Simulation summary

CsCl in No. 216 / r2SCAN (remark: doubtful: it includes the strain energy of another functional's geometry) / E − E(CsCl-type): 128.9 meV atom⁻¹